Formula & Symmetry & System & Functional & Result \\
\hline
EuK$_{6}$I$_{8}$ & Fm$\bar{3}$m & - & r2SCAN+rVV10 & opposite-spin valence band edge below the VBM 2.98 eV; absolute difference between majority- and minority-spin CBM energies 0.05 eV \\
MoWTa & Fmm2 & - & r²SCAN & calculated density 15.57 g/cm^3; energy relative to competing phases 82 meV/atom; cohesive energy E$_{c}$ 7.25 eV per atom; total DOS at the Fermi energy 0.45 per eV per atom \\
Sr$_{4}$SeS$_{2}$Te & Pmmm & fixed Ba$_{4}$SeS$_{2}$Te cell & HSE & lowest ω$_{opt}$(Γ) (< 0 if imaginary) -31.20 cm⁻¹ \\
(010)-oriented CoSr$_{4}$SbO$_{8}$ surface & Cmmm & - & r²SCAN & VBM depth below vacuum 3.26 eV \\